Calculated properties

With a learned potential, we obtain for amorphous Si43Al23Sc23Y11 oxynitride with 26% N a mass density ρm of 3.291 g/cm^3, a number density of 80.594 atoms/nm³ and a mean coordination of the cations of 4.747. With HISS, we obtain for CoFe3Mn [Cmmm] a maximum local spin moment of 3.647 μB. Calculations on Fe2MnO12P3 [C2/c] with r2SCAN+U yield a shear modulus of 48.8 GPa, an elastic modulus (E) of 128 GPa, a ν of 0.32, a D_calc of 3.50 g/cm^3, a K of 112 GPa and a universal anisotropy index A^U of 0.71. With r2SCAN+rVV10, we obtain for Br6Li2MgSn [R3] an electron band mass of 0.86 mₑ.